Q: What does DFT-r2SCAN give for Ta<sub>2</sub>PdAl<sub>3</sub> (space group P6<sub>3</sub>/mmc, No. 194)?
A: The DOS at the Fermi level (SOC included) is 0.30 per eV per atom.